* rhombohedral Al2 O7 Pb1 Sb2 in No. 155: r2SCAN shifted to the HSE06 gap + spin-orbit coupling static refractive index n(0) 1.96, optical dielectric constant 3.84, refractive index n (λ = 589 nm) 2.02, zero-frequency electronic birefringence Δn(0) 0.073, double refraction for 589 nm light 0.083, Abbe number (νd) 21
* trigonal O8 Sr1 Zn7 in No. 156: HSE06 formation energy from the elements -1.6 eV per atom
* cubic Cr1 S1 Sb1 in No. 198, at 300 K: r2SCAN median heat-carrier MFP 120 nm, median speed of heat-carrying phonons 2.7 km/s, median phonon lifetime (heat-carrying modes) 40 ps
* zincblende gallium monoarsenide in No. 216, diffusion of As-site S via As vacancies, charge state +2: r2SCAN (remark: The guest and the vacancy have formal charges of one sign, so they may repel, and be kept together only by the definition) 3D migration energy barrier Em 2.26 eV, highest TS energy among impurity hops 1.86 eV